Calculated properties

senarmontite (Sb2O3) by diffusion Monte Carlo on cohesion (with LDA's fixed nodes) → diffusion Monte Carlo cohesive energy 4.14 eV per atom [measured: Sb2O3 (phase not stated): cohesive energy = 4.14 eV per atom (heats of formation)]
C5N4 [R3c] by diffusion Monte Carlo on cohesion (with LDA's fixed nodes) → diffusion Monte Carlo cohesive energy 5.67 eV per atom